Computed values

## AgBaSi2 (Cmcm)
r2SCAN meta-GGA results
hull distance: 69 meV atom⁻¹
cohesive energy per atom: 3.88 eV per atom
density of states at the Fermi level: 0.34 per eV per atom
bare linear specific-heat coefficient γ_b: 3.24 mJ/(mol K²)
ρ: 5.36 g/cm³

## Nb6VCu (I4/mmm)
r2SCAN meta-GGA results
hull distance: 99 meV atom⁻¹
cohesive energy per atom: 5.81 eV per atom
density of states at the Fermi level: 0.87 per eV per atom
bare linear specific-heat coefficient γ_b: 16.32 mJ/(mol K²)
ρ: 8.28 g/cm³

## Ba2GaPdZn6 (R-3m)
r2SCAN meta-GGA results
hull distance: 62 meV atom⁻¹
cohesive energy per atom: 2.31 eV per atom
density of states at the Fermi level: 0.45 per eV per atom
bare linear specific-heat coefficient γ_b: 10.7 mJ/(mol K²)
ρ: 6.27 g/cm³

## PdRh5Ti3 (P6_3/mcm)
r2SCAN meta-GGA results
hull distance: 59 meV atom⁻¹
cohesive energy per atom: 5.76 eV per atom
density of states at the Fermi level: 0.65 per eV per atom
bare linear specific-heat coefficient γ_b: 13.77 mJ/(mol K²)
ρ: 9.80 g/cm³

## Fe2ZnZr8 (C2/m)
r2SCAN meta-GGA results
hull distance: 122 meV atom⁻¹
cohesive energy per atom: 5.11 eV per atom
density of states at the Fermi level: 0.80 per eV per atom
bare linear specific-heat coefficient γ_b: 20.9 mJ/(mol K²)
ρ: 6.83 g/cm³

## YZr2Ga9 (P4/mmm)
r2SCAN meta-GGA results
hull distance: 41 meV atom⁻¹
cohesive energy per atom: 3.92 eV per atom
density of states at the Fermi level: 0.31 per eV per atom
bare linear specific-heat coefficient γ_b: 8.8 mJ/(mol K²)
ρ: 7.03 g/cm³

## Zr5Mn4Cu (P4/mmm)
r2SCAN meta-GGA results
hull distance: 103 meV atom⁻¹
cohesive energy per atom: 4.56 eV per atom
density of states at the Fermi level: 0.76 per eV per atom
bare linear specific-heat coefficient γ_b: 18.0 mJ/(mol K²)
ρ: 6.57 g/cm³

## Ga2Ni5Te4 (P-3m1)
r2SCAN+rVV10 results
hull distance: 74 meV atom⁻¹
cohesive energy per atom: 3.93 eV per atom
density of states at the Fermi level: 0.50 per eV per atom
bare linear specific-heat coefficient γ_b: 13.1 mJ/(mol K²)
ρ: 8.07 g/cm³
formation energy with SOC: -0.236 eV per atom

## Rb3ScTe6Th2 (C2/m)
r2SCAN+rVV10 results
hull distance: 32 meV atom⁻¹
cohesive energy per atom: 4.27 eV per atom
density of states at the Fermi level: 0.58 per eV per atom
bare linear specific-heat coefficient γ_b: 16.3 mJ/(mol K²)
ρ: 5.81 g/cm³
formation energy with SOC: -1.397 eV per atom

## AlPt9Ti2 (P4/mmm)
r2SCAN meta-GGA results
hull distance: 0.0 meV atom⁻¹
cohesive energy per atom: 6.22 eV per atom
density of states at the Fermi level: 0.35 per eV per atom
bare linear specific-heat coefficient γ_b: 10.1 mJ/(mol K²)
ρ: 17.39 g/cm³
formation energy with SOC: -0.856 eV per atom

## CCoPdSc2 (P4/mmm)
r2SCAN meta-GGA results
hull distance: 26 meV atom⁻¹
cohesive energy per atom: 5.49 eV per atom
density of states at the Fermi level: 0.52 per eV per atom
bare linear specific-heat coefficient γ_b: 6.10 mJ/(mol K²)
ρ: 5.94 g/cm³

## Ca2Ni3RhSi4 (P-4m2)
r2SCAN meta-GGA results
hull distance: 23 meV atom⁻¹
cohesive energy per atom: 4.95 eV per atom
density of states at the Fermi level: 0.38 per eV per atom
bare linear specific-heat coefficient γ_b: 8.8 mJ/(mol K²)
ρ: 5.15 g/cm³

## HfTi3N2 (C2/m)
r2SCAN meta-GGA results
hull distance: 110 meV atom⁻¹
cohesive energy per atom: 6.32 eV per atom
density of states at the Fermi level: 0.66 per eV per atom
bare linear specific-heat coefficient γ_b: 9.30 mJ/(mol K²)
ρ: 7.34 g/cm³
formation energy with SOC: -1.324 eV per atom

## AgBa3Ga (C2/m)
r2SCAN meta-GGA results
hull distance: 43 meV atom⁻¹
cohesive energy per atom: 2.63 eV per atom
density of states at the Fermi level: 0.80 per eV per atom
bare linear specific-heat coefficient γ_b: 9.45 mJ/(mol K²)
ρ: 4.53 g/cm³

## InSiY (Cmcm)
r2SCAN meta-GGA results
hull distance: 78 meV atom⁻¹
cohesive energy per atom: 4.31 eV per atom
density of states at the Fermi level: 0.45 per eV per atom
bare linear specific-heat coefficient γ_b: 3.18 mJ/(mol K²)
ρ: 5.64 g/cm³

## AlAuSc (P-62c)
r2SCAN meta-GGA results
hull distance: 0.0 meV atom⁻¹
cohesive energy per atom: 4.51 eV per atom
density of states at the Fermi level: 0.40 per eV per atom
bare linear specific-heat coefficient γ_b: 2.82 mJ/(mol K²)
ρ: 8.09 g/cm³
formation energy with SOC: -0.866 eV per atom

## MnCu14Ge (Amm2)
r2SCAN meta-GGA results
hull distance: 29 meV atom⁻¹
cohesive energy per atom: 3.85 eV per atom
density of states at the Fermi level: 0.32 per eV per atom
bare linear specific-heat coefficient γ_b: 12.2 mJ/(mol K²)
ρ: 8.90 g/cm³

## C2DyW (Pnma)
r2SCAN meta-GGA results
remark: 4f levels left out
hull distance: 1 meV atom⁻¹
density of states at the Fermi level: 0.28 per eV per atom
bare linear specific-heat coefficient γ_b: 2.60 mJ/(mol K²)
ρ: 11.86 g/cm³
formation energy with SOC: -0.392 eV per atom

## YNi6P4 (P-6m2)
r2SCAN meta-GGA results
hull distance: 72 meV atom⁻¹
cohesive energy per atom: 4.86 eV per atom
density of states at the Fermi level: 0.37 per eV per atom
bare linear specific-heat coefficient γ_b: 9.5 mJ/(mol K²)
ρ: 6.99 g/cm³

## Fe3Ge2La (P6_3/mmc)
r2SCAN meta-GGA results
hull distance: 32 meV atom⁻¹
cohesive energy per atom: 4.66 eV per atom
density of states at the Fermi level: 0.54 per eV per atom
bare linear specific-heat coefficient γ_b: 7.56 mJ/(mol K²)
ρ: 7.24 g/cm³

## Y247 (Ba4Cu7O15Y2)
r2SCAN meta-GGA results
hull distance: 4 meV atom⁻¹
cohesive energy per atom: 5.05 eV per atom
density of states at the Fermi level: 0.18 per eV per atom
bare linear specific-heat coefficient γ_b: 12.0 mJ/(mol K²)
ρ: 6.28 g/cm³

## NiRh5Zr2 (Pbam)
r2SCAN meta-GGA results
hull distance: 6 meV atom⁻¹
cohesive energy per atom: 6.09 eV per atom
density of states at the Fermi level: 0.80 per eV per atom
bare linear specific-heat coefficient γ_b: 15.04 mJ/(mol K²)
ρ: 10.58 g/cm³

## Ga9In2Mg (P4/mmm)
r2SCAN meta-GGA results
hull distance: 120 meV atom⁻¹
cohesive energy per atom: 2.59 eV per atom
density of states at the Fermi level: 0.40 per eV per atom
bare linear specific-heat coefficient γ_b: 11.4 mJ/(mol K²)
ρ: 6.16 g/cm³

## Ca2In12Pd7 (P-6)
r2SCAN meta-GGA results
hull distance: 63 meV atom⁻¹
cohesive energy per atom: 3.48 eV per atom
density of states at the Fermi level: 0.34 per eV per atom
bare linear specific-heat coefficient γ_b: 17.0 mJ/(mol K²)
ρ: 8.22 g/cm³

## Al3C3Sc4V2 (C2/c)
r2SCAN meta-GGA results
hull distance: 94 meV atom⁻¹
cohesive energy per atom: 5.49 eV per atom
density of states at the Fermi level: 0.49 per eV per atom
bare linear specific-heat coefficient γ_b: 13.9 mJ/(mol K²)
ρ: 3.64 g/cm³

## As4FeIr3La2 (P-4m2)
r2SCAN meta-GGA results
hull distance: 100 meV atom⁻¹
cohesive energy per atom: 5.38 eV per atom
density of states at the Fermi level: 0.43 per eV per atom
bare linear specific-heat coefficient γ_b: 10.1 mJ/(mol K²)
ρ: 10.71 g/cm³
formation energy with SOC: -0.835 eV per atom

## PPtSc (P-6m2)
r2SCAN meta-GGA results
hull distance: 18 meV atom⁻¹
cohesive energy per atom: 5.70 eV per atom
density of states at the Fermi level: 0.37 per eV per atom
bare linear specific-heat coefficient γ_b: 2.64 mJ/(mol K²)
ρ: 8.84 g/cm³
formation energy with SOC: -1.329 eV per atom

## CrSc2Si2 (C2/m)
r2SCAN meta-GGA results
hull distance: 40 meV atom⁻¹
cohesive energy per atom: 4.84 eV per atom
density of states at the Fermi level: 0.49 per eV per atom
bare linear specific-heat coefficient γ_b: 5.80 mJ/(mol K²)
ρ: 3.75 g/cm³

## LaRh5Sn2 (Immm)
r2SCAN meta-GGA results
hull distance: 137 meV atom⁻¹
cohesive energy per atom: 5.14 eV per atom
density of states at the Fermi level: 0.67 per eV per atom
bare linear specific-heat coefficient γ_b: 12.72 mJ/(mol K²)
ρ: 9.84 g/cm³
formation energy with SOC: -0.432 eV per atom

## CaCoH4 (Cmcm)
r2SCAN meta-GGA results
hull distance: 44 meV atom⁻¹
cohesive energy per atom: 3.12 eV per atom
density of states at the Fermi level: 0.10 per eV per atom
bare linear specific-heat coefficient γ_b: 1.44 mJ/(mol K²)
ρ: 3.39 g/cm³

## ScAgAu3 (Cm)
r2SCAN meta-GGA results
hull distance: 35 meV atom⁻¹
cohesive energy per atom: 3.96 eV per atom
density of states at the Fermi level: 0.29 per eV per atom
bare linear specific-heat coefficient γ_b: 3.45 mJ/(mol K²)
ρ: 13.95 g/cm³
formation energy with SOC: -0.537 eV per atom

## Si2Y2Zn (C2/m)
r2SCAN meta-GGA results
hull distance: 61 meV atom⁻¹
cohesive energy per atom: 4.55 eV per atom
density of states at the Fermi level: 0.54 per eV per atom
bare linear specific-heat coefficient γ_b: 6.40 mJ/(mol K²)
ρ: 4.86 g/cm³